Mg2In6Sn in P-1 | DFT-r2SCAN | mean Bader charge (Mg): 1.45 e | mean Bader charge (In): -0.37 e | mean Bader charge (Sn): -0.70 e
C$_{9}$H$_{17}$B$_{10}$NO in P$\bar{1}$ | r2SCAN+rVV10 | energy above hull: 239 meV/atom | cohesive energy: 4.86 eV/atom | density: 1.25 g/cm³
SrSm$_{2}$Al$_{2}$O$_{7}$ in I4/mmm, evaluated at temperature T = 300 K | DFT-r2SCAN | lattice thermal conductivity: 7.0 W/(m K) | isotopically pure lattice thermal conductivity: 7.0 W/(m K) | lattice thermal conductivity in 100 nm grains: 5.2 W/(m K) | lattice thermal diffusivity: 2.5 mm²/s | isochoric heat capacity: 2.76 MJ/(m³ K) | heat capacity weighted anharmonic linewidth percent of frequency: 2.6
amorphous La54Al23Sr16Si7 oxide | r2SCAN+rVV10 (remark: a learned potential made the glass) | density: 5.229 g/cm³ | Young's modulus: 78.733 GPa | mean coordination of the cations: 5.931 | mean bond length: 2.346 Å | formation energy: -3.487 eV/atom
AlPbTe$_{3}$ in P$\bar{3}$1m | DFT (LDA) | lowest optical phonon at the zone centre (negative if imaginary): -35.02 cm⁻¹
Ti$_{4}$CuAu$_{3}$ in Pmm2, neutral Cu vacancy | DFT-r2SCAN | change of the net moment by a vacancy: 1.5 μB
CsEu(SeO4)2 in R-3 | DFT-r2SCAN | magnetisation: 0.31 T
BaPtGa2 in R-3m | DFT-PBEsol | volume: 23.4 Å³/atom
Rh$_{2}$ZnAl in Fm$\bar{3}$m, +2% strain along [001], no Poisson relaxation | SOGGA11 (remark: without LO-TO splitting) | top optical phonon: 262 cm-1
In4GeSb2Te in I-42m | r2SCAN+rVV10 | nearest neighbours (In–Ge): 2.61 Å | nearest neighbours (In–Sb): 2.82 Å | nearest neighbours (In–Te): 2.94 Å
Al$_{4}$SbAs$_{3}$ in P$\bar{4}$3m, As self-interstitial, in the growth regime where the defect forms most readily | r2SCAN+rVV10 with HSE06 band edges | formation energy with Fermi level at valence band top (charge +1): 2.91 eV | formation energy with Fermi level at valence band top (charge 0): 3.85 eV | formation energy with Fermi level at valence band top (charge -1): 4.80 eV
Mg$_{4}$Au$_{5}$Bi in P4/mmm | DFT-HSE06 | calculated band gap: 0.00 eV
P-3m1 Ge2Sb2Te5(0001) on Fm-3m PbSe(111) | r2SCAN+rVV10 with HSE06 band edges | valence offset (film less substrate): -0.377 eV
Ti$_{3}$Mn in Immm | DFT-r2SCAN | states at the Fermi level per eV per atom of its element (Ti 3d): 0.64 | states at the Fermi level per eV per atom of its element (Mn 3d): 0.30
Pd$_{2}$AgSe in Cmcm | DFT-r2SCAN | energy of formation: -0.13 eV/atom
KTl2AsBr6 in R-3 | r2SCAN+rVV10 shifted to the HSE06 gap | refractive index at long wavelengths: 2.15 | electronic permittivity: 4.61 | refractive index at 589 nm: 2.27 | birefringence at long wavelengths: 0.001 | birefringence at 589 nm: 0.006 | Abbe number: 12
Cu$_{2}$C$_{3}$S$_{3}$ in P$\bar{1}$ | PBEsol+DMFT at 600 K with a fixed double counting, paramagnetic | paramagnet's gap by DMFT: 0.0 eV | mass enhancement by DMFT: 1.00
Sr2Mn3O8 in C2/m | r2SCAN+U | Neel temperature: 14 K | mean field temperature: 33 K | Curie Weiss temperature: 7.2 K | magnon bandwidth: 10 meV | fastest magnon speed: 1.7 km/s
Fr2SeI4 in I4/mmm | r2SCAN+rVV10 shifted to the HSE06 gap | refractive index at 589 nm (across c): 2.56 | refractive index at 589 nm (along c): 1.76
PoSe2 in P-3m1 | r2SCAN+D3 | Debye mean of the sound speeds: 1.66 km/s | highest sound speed in any direction: 3.50 km/s | lowest sound speed in any direction: 1.18 km/s | acoustic impedance of a polycrystal: 19.1 MRayl | least lattice thermal conductivity at 300 K by Cahill's model: 0.34 W/(m K)
Li$_{6}$FeV(CO$_{3}$)$_{2}$(PO$_{4}$)$_{2}$ in Pm | r2SCAN+U shifted to the HSE06 gap | onset of direct absorption at 1 per μm: 4.53 eV | calculated onset above band gap: 1.17 eV | onset of direct absorption at 10 per μm: 6.67 eV | direct absorption at 589 nm: 0.00 per μm | efficiency of an ideal solar cell 0.5 μm thick by direct absorption: 0.1 %
gadolinium vanadate in I4$_{1}$/a, (101) facet, Gd-terminated, with O beneath | DFT-r2SCAN | calculated gap at face: 3.26 eV
Sr$_{4}$BiAsO in I4mm | r2SCAN+rVV10 | isochoric specific heat at 298 K: 0.255 J/(g K)
LaAu$_{2}$AgZn$_{2}$ in P$\bar{3}$m1, at the lattice parameters of SrAu$_{2}$AgZn$_{2}$ | DFT-HSE06 | density of states within about 0.2 eV of the Fermi level: 0.516 states/eV per atom